DFT results

[PBEsol] ReTa2C2 in I4/mmm: magnetic moment = 0.00 μB/formula unit
[r2SCAN+U] Ni2Ge3O12C2 in C2/m: total magnetic moment = 0.00 μB per formula unit
[HSEsol] CdAg12Ca5Te12 in C2/m: total spin moment per formula unit = 0.00 μB
[AM05] PtMn5C2 in Immm (remark: another spin order may be lower): net magnetic moment = 9.42 μB/formula unit
[r2SCAN+rVV10] SnSe in R3m: magnetic moment per formula unit = 0.00 μB
[r2SCAN] CrB-type AlZr in Cmcm: total spin moment per formula unit = 0.00 μB
[r2SCAN] Al2Yb3Si3O12 in Ia-3d: total spin moment = 0.00 μB per formula unit
[PBEsol+SOC] Fe3GeAl2 in P4/mmm (remark: another spin order may be lower): total magnetic moment per formula unit = 0.98 Bohr magnetons